Simulation summary

With r²SCAN, we obtain for Sc3AsS2 in Immm a volume of the conventional unit cell (Z = 2) of 223.8 Å³.

Calculations on Ti4ZnSnC2 in P-6m2 with GGA-PBEsol yield a volume of the conventional unit cell (8 atoms) of 111.8 Å³.